Simulation summary

Calculations on LuSc2S4 in C2/m with r2SCAN+SOC yield a unit cell volume of 293.2 Å³, a number of formula units Z of 2 and a volume per atom of 20.94 Å³. With r2SCAN+U, we obtain for PtNi2O4 in P4122 a unit cell volume (28 atoms) of 306.3 Å³.